First-principles data

ZnMgO₂ (space group Pmmn) by PET-MAD-S 1.6+D3(BJ) (machine-learned potential) → unit cell volume 75.06 Å³, number of formula units Z 2
TiPt₂Cu (space group I4/mmm) by PET-OMAD-S (machine-learned potential) → unit cell volume 112.1 Å³, number of atoms in the cell 8
NdPd₆Pb (space group P4/mmm) by r²SCAN → unit cell volume (Z = 2) 280.0 Å³, volume per atom 17.50 Å³
Li₁₂PtMo₅O₂₄ (space group P1) by HSE06 → unit cell volume (Z = 1) 559.9 Å³, volume per atom 13.33 Å³
tetragonal SrCuO₂ by LDA → unit cell volume (Z = 1) 49.80 Å³
In₄AlAsSb₄ (space group R3m) by r²SCAN → unit cell volume (hexagonal axes) 979.8 Å³, number of formula units Z 3
NaAgFeBr₄ (space group P2/m) by HISS → unit cell volume (7 atoms) 196.8 Å³
PdCr₂Se₄ (space group Fd3̄m) by r²SCAN → unit cell volume 1160 Å³, number of atoms in the cell 56